Calculated properties

Formula; Symmetry; Method; Remark; Result; experiment
SnTiO4; No. 65; r2SCAN; has imaginary modes; "electronic part of the relative permittivity (ε_el) 5.24; refr. index 2.29; linear birefringence 0.292; below-gap reflectance 0.154; electronic part of the polarisability (α_el) 9.44 Å³ per formula unit; max. polar LO freq. 805 cm⁻¹"; -
Ag2MnTi2S6; P-31m; HSE06; -; "electronic part of the relative permittivity (ε_el) 11.1; refr. index 3.33; linear birefringence 0.479; below-gap reflectance 0.289; electronic part of the polarisability (α_el) 38.7 Å³ per formula unit"; -
Cr2F7; No. 74; r2SCAN+U and HSE06; -; "electronic part of the relative permittivity (ε_el) 2.45; ionic dielectric constant ε_ion 2.92; refr. index 1.56; linear birefringence 0.023; below-gap reflectance 0.048; electronic part of the polarisability (α_el) 9.35 Å³ per formula unit"; -
Zn2CaSrF8; No. 82; HSE06; -; "electronic part of the relative permittivity (ε_el) 2.16; refr. index 1.47; linear birefringence 0.006; below-gap reflectance 0.036; electronic part of the polarisability (α_el) 10.8 Å³ per formula unit"; -
Cu2SrGeS4; No. 154; r2SCAN; -; "electronic part of the relative permittivity (ε_el) 6.95; ionic dielectric constant ε_ion 3.98; refr. index 2.64; linear birefringence 0.007; below-gap reflectance 0.203; electronic part of the polarisability (α_el) 26.3 Å³ per formula unit"; -
sanbornite (BaSi2O5); -; r2SCAN; -; "electronic part of the relative permittivity (ε_el) 2.56; ionic dielectric constant ε_ion 4.96; refr. index 1.60; linear birefringence 0.028; below-gap reflectance 0.053; electronic part of the polarisability (α_el) 10.3 Å³ per formula unit"; refractive index 1.617 (sanbornite (β, orthorhombic), at 589 nm, single value for biaxial crystal)
Cr5CsS8; No. 12; r2SCAN and HSE06; -; "electronic part of the relative permittivity (ε_el) 7.68; ionic dielectric constant ε_ion 4.01; refr. index 2.77; linear birefringence 0.322; below-gap reflectance 0.221; electronic part of the polarisability (α_el) 44.5 Å³ per formula unit"; -
RbCrF6; R-3; HSE06; -; "electronic part of the relative permittivity (ε_el) 2.38; refr. index 1.54; linear birefringence 0.018; below-gap reflectance 0.045; electronic part of the polarisability (α_el) 8.98 Å³ per formula unit"; -